Simulation summary

| Compound | Space group | Functional | Remark | Net moment per formula unit [μB] |
|---|---|---|---|---|
| AlMnBO4 | Ccc2 | r²SCAN | - | 0.00 |
| Ta2Zr3SiB8 | P-6m2 | r²SCAN | - | 0.00 |
| Mn4AlFeCo2C8 | C2 | r²SCAN | another spin order may be lower | 6.90 |
| Sc3FeNiLi3O8 | C222 | r2SCAN+U | - | 0.00 |
| Cs5SiP3 | Pnma | r2SCAN+rVV10 | - | 0.00 |
| Be4Mg3P4H2 | R-3m | r²SCAN | - | 0.00 |
| HfMnLiSe4 | Imma | r²SCAN | - | 0.00 |
| Ga2Pu | P6/mmm | LDA | doubtful: it relaxed to a cell whose proportions differ from the given one's by over 8% | 5.01 |